Al2 In1 Sb3 in P3m1
functional: PET-MAD-S 1.6 (machine-learned potential)
cell volume: 374.8 Å³
number of atoms in the cell: 12
volume per atom: 31.23 Å³

Au4 Cs3 Na1 in Pm$\bar{3}$m
functional: B3PW91
cell volume (8 atoms): 378.6 Å³